Simulation summary

MgLa2Zn4Si3 in C222, Al substituting for Si (4-fold site), 1 in 9 by r²SCAN => density of states within about 0.4 eV of the Fermi energy 0.263 states/eV per atom
YCoSn3 in I4mm by r²SCAN => unscreened Drude plasma frequency ħω_p 3.00 eV, minimum unscreened plasma energy over polarizations 2.72 eV, lowest-energy plasmon 13.97 eV, opaque-surface solar absorptance α<sub>sol</sub> 41 %, daylight transmittance of a 10 nm film 20 %, spectral extent of optical hyperbolicity 0.00 eV
In<sub>3</sub>Rh<sub>2</sub>La<sub>2</sub> in C2/m by r²SCAN => ΔH<sub>f</sub> -0.7 eV atom⁻¹
PtPdBa<sub>4</sub>Cl<sub>2</sub> in P2/m by r²SCAN+rVV10 => absorption cross section per unit volume of a small sphere in water from 400 to 700 nm 13 μm²/μm³, absorption cross section per unit volume of a small sphere in water from 700 to 1350 nm 14 μm²/μm³
Zn<sub>2</sub>Ge<sub>2</sub>AsP<sub>3</sub> in C2 by r²SCAN => n(Zn 3d) per atom summed over filled states 10, band center ε_3d − E<sub>VBM</sub> of occupied Zn states -7.00 eV, n(Ge 4s) per atom summed over filled states 1.3, band center ε_4s − E<sub>VBM</sub> of occupied Ge states -9.94 eV, n(Ge 4p) per atom summed over filled states 2.4, n(As 4s) per atom summed over filled states 1.7
Au<sub>4</sub>VHf (110) surface in P4/mmm, 4.9 Å slab by HSE06 => density of states within about 0.2 eV of the Fermi energy 0.472 states/eV per atom, degree of spin polarisation around E<sub>F</sub> -20.32 %, maximum local spin moment 2.519 μ_B
HfMgO<sub>3</sub> in R-3 by r²SCAN => volumetric mass density 7.30 g/cm³, energy above the lowest-energy combination of other phases 60 meV per atom, cohesive energy (E<sub>coh</sub>) 6.76 eV atom⁻¹
CdZn<sub>2</sub>O<sub>3</sub> in Cmc2<sub>1</sub> by PBEsol => ΔH<sub>f</sub> -1.3 eV atom⁻¹